Simulation summary

When Ag2Zn3F8 (space group C2/m) is calculated with DFT-r2SCAN, the specific heat at constant volume at 298 K is 0.512 J/(g K). When Sb8Se3S9 (space group P-1) is calculated with r2SCAN+rVV10, the specific heat at constant volume at 298 K is 0.314 J/(g K).